formula, symmetry, method, theoretical full band gap of the gapped spin channel [eV]
Tl₃Cr₂PuS₆, C2/m, r2SCAN, 0.96
Ni₂PdNpO₈, Cmmm, r²SCAN+U, 0.34
Na₃Pu₂HfSe₆, C2/m, r²SCAN+rVV10, 2.37